Computed values

[r2SCAN] silicon mononitride (SiN) (Pnnm): volume of the conventional unit cell = 99.75 Å³, number of formula units Z = 4, volume per atom = 12.47 Å³